Computed values

Calculations on a nanosheet of InGaSe₂ [Pmn2₁] (layer number N = 1) with MACE-MPA-0+D3(BJ) (machine-learned potential) yield a cleavage energy of 0.3 J/m2.
Calculations on a sheet of InGaSSe [R3m] (3 layers) with PBE+D3(BJ) yield a cleavage energy of 0.3 J/m2.
With CHGNet 0.3.0+D3(BJ) (machine-learned potential), we obtain for a nanosheet of InGaS₂ [P3̄m1] (3L) a cleavage energy of 0.4 J/m2.
Calculations on a sheet of HfZrS4 [P2/m] (1 layer) with PET-OMat-S+D3(BJ) (machine-learned potential) yield a cleavage energy of 0.4 J/m2.
Calculations on a nanosheet of Bi₂BrI₅ [Cm] (4L) with PET-OMat-S+D3(BJ) (machine-learned potential) yield a cleavage energy of 0.2 J/m2.
Calculations on a nanosheet of PbZnSeTe [R3m] (layer number N = 1) with PET-MAD-S 1.6+D3(BJ) (machine-learned potential) yield a cleavage energy of 0.3 J/m2.
With PBE+D3(BJ), we obtain for a nanosheet of Sb₂S₃ [R3̄m] (2L) a cleavage energy of 0.4 J/m2.
With CHGNet 0.3.0+D3(BJ) (machine-learned potential), we obtain for a nanosheet of W₂S₃Te [Pmc2₁] (layer number N = 1) a cleavage energy of 0.5 J/m2.